First-principles data

At the DFT-r2SCAN level, CaNi5Ge3 (P4/mbm) shows a mean Bader basin volume (Ca) of 13.1 Å³, a mean Bader basin volume (Ni) of 12.2 Å³ and a mean Bader basin volume (Ge) of 17.2 Å³.
At the DFT-HSE06 level, Tl2HgSiSe4 (I-42m) (+2.4% shear strain between [110] and [001]) shows a lowest optical phonon at the zone centre (negative if imaginary) of 14.40 cm⁻¹.